ullmannite-type PdSbS; r2SCAN; unit cell volume (Z = 4) 243.4 Å³
Ra2ZnSO6 [Fm-3m]; PET-MAD-S 1.6 (machine-learned potential); unit cell volume (Z = 4) 498.5 Å³
CsNaLiLaI6 [R3]; PET-OMAD-S (machine-learned potential); unit cell volume (hexagonal axes) 1225 Å³; number of formula units Z 3
Sc₇Ni₂Ga [Cmc2₁]; r2SCAN; unit cell volume (40 atoms) 829.6 Å³
GeF₂ [Fm3̄m]; PBEsol; cell volume (12 atoms) 161.2 Å³; volume per atom 13.44 Å³
Ba₂BiInS₅ [Cmc2₁]; r2SCAN+rVV10; volume of the unit cell (Z = 4) 978.1 Å³
Na₂CdGeSe₄ [I4̄2m]; PBEsol; unit cell volume 376.8 Å³; number of atoms in the cell 16; volume per atom 23.55 Å³
TiVSb [P3̄m1]; r2SCAN; volume of the conventional unit cell (Z = 4) 211.2 Å³
ZnNi₃O₄ [Pm3̄n]; OFR2; unit cell volume 147.5 Å³; number of formula units Z 2; volume per atom 9.218 Å³
CaGeO3 [R-3c]; HSE06; unit cell volume (hexagonal axes) 309.9 Å³; number of atoms in the cell 30
C8H6Cl2Cu2N4 [P21/c]; r2SCAN+rVV10; volume of the conventional unit cell (44 atoms) 497.6 Å³
RhCu [P4/mmm]; MACE-MPA-0 (machine-learned potential); cell volume V 26.58 Å³; number of formula units Z 1; volume per atom 13.29 Å³
CaSnP₂Se₆ [P1̄]; r2SCAN; unit cell volume 513.2 Å³; number of atoms in the cell 20
InBPSb [R3m]; PBEsol; cell volume V (hexagonal axes, Z = 3) 257.7 Å³; volume per atom 21.47 Å³
LiBr [F4̄3m]; PBE; cell volume V 205.1 Å³; number of formula units Z 4
Na₂BeSi₅O₁₂ [C2]; r2SCAN; unit cell volume (Z = 2) 518.8 Å³
Sr2AlGeO6 [Fm-3m]; r2SCAN; unit-cell volume 440.0 Å³; number of atoms in the cell 40; volume per atom 11.00 Å³
CoRuP2 [Pmc21]; r2SCAN; unit cell volume (Z = 2) 99.84 Å³
TaCu₃Po₄ [P4̄3m]; r2SCAN; unit cell volume (Z = 1) 226.5 Å³
Lu₃Co₂Zn [P4/mmm]; HISS (remark: doubtful); conventional cell volume 120.6 Å³; number of atoms in the cell 6
PdFe [R3̄m]; PBE; unit cell volume (hexagonal axes) 83.37 Å³; number of formula units Z 3; volume per atom 13.90 Å³
YGe₂TaO₆ [P4/mmm]; MACE-MPA-0 (machine-learned potential); unit cell volume (Z = 1) 147.5 Å³; volume per atom 14.75 Å³
Rb₂ZnCl₂Br₂ [I4/mmm]; SCAN+rVV10; unit-cell volume 408.5 Å³; number of atoms in the cell 14; volume per atom 29.18 Å³
h-ScN; RPBE; cell volume (Z = 2) 55.38 Å³
Sc₃HfCu₂ [P4/mmm]; LDA; volume of the conventional unit cell 105.7 Å³; number of formula units Z 1
cotunnite-type CaH2 [Pnma]; PBE; cell volume V 142.6 Å³; number of formula units Z 4
BaPbSe₂ [R3̄m]; r2SCAN; conventional cell volume (hexagonal axes, Z = 3) 396.3 Å³
MnBe₂P₂ [P4₂/nmc]; r2SCAN; unit-cell volume (10 atoms) 152.2 Å³
ThZrSe₂S₂ [P2₁/m]; r2SCAN+rVV10; unit cell volume (12 atoms) 314.5 Å³
Al₃PAsSb [Imm2]; MACE-MPA-0 (machine-learned potential); volume of the unit cell 290.7 Å³; number of atoms in the cell 12
Sc2PtSn [P21/m]; r2SCAN; unit cell volume (Z = 2) 166.4 Å³
FeAl [Pm3̄m]; revPBE; conventional cell volume 24.56 Å³; number of atoms in the cell 2